Calculated properties

calcium dihydrogen pyrophosphate in #15, C_O center, 4e site (0, 0.53, 0.25) / r2SCAN with HSE06 band edges (remark: further charges may be stable) / PL FWHM (300 K, electron capture, initial charge 0): 1.09 eV
hexagonal TaB2(0001)/trigonal La2O2Se(0001) stack / r2SCAN+rVV10 (remark: this method failed a lab check: work of separation) / interface separation energy: 1.84 J/m2